DFT results

1. tetragonal SrAg$_2$Sn$_2$ [I4/mmm, No. 139]: r2SCAN CIE 1976 lightness 71, CIELAB red-green coordinate a* 1, CIELAB b* -9, C* 9
2. tetragonal BaPdPbSn$_2$ [I4mm, No. 107]: HSE06 calculated band gap 0.00 eV
3. orthorhombic Y$_3$Zn$_2$Al$_3$ [Cmcm, No. 63]: r2SCAN shear modulus G 53.2 GPa, Young's modulus E 129 GPa, Poisson's ratio 0.21, density ρ 4.61 g/cm3, bulk modulus (K) 74.3 GPa, universal anisotropy 0.16
4. tetragonal La$_4$YAu$_5$ [P4/mmm, No. 123]: r2SCAN plasma energy ħω_p 4.62 eV, rms band velocity at the Fermi level 5.51 ×10⁵ m/s, resistivity–mean free path product (ρλ) 13.6 ×10⁻¹⁶ Ω m², minimum plasma frequency 3.46 eV, maximum plasma energy ħω_p 5.10 eV, best-axis ρλ 11.5 ×10⁻¹⁶ Ω m²